DFT results

[r2SCAN] MnCo2InN in P4/mmm, No. 123: saturation magnetization = 1.04 T, electron spin polarisation at εF = -59 %
[r2SCAN] Sc6SeS3 in P21/m, No. 11: saturation magnetization = 0.039 T, electron spin polarisation at εF = 15 %